Within PBEsol+DMFT, the (110) face of nickel aluminum sulfide NiAlS₂ in I4̄2d (d_slab = 7.3 Å) is found to have a largest paramagnetic-state d-shell local moment at long times of 0.904 Bohr magnetons and an instantaneous d-shell moment (maximum over sites) of 1.062 Bohr magnetons.
Within PBEsol+DMFT, the yttrium rhodium cobalt phosphide YRhCoP₂ in I4̄m2 (remark: not the ground state) is found to have a largest paramagnetic-state d-shell local moment at long times of 0.520 Bohr magnetons, an instantaneous d-shell moment (maximum over sites) of 1.440 Bohr magnetons and a quasi-particle mass in units of the bare band mass of 1.687.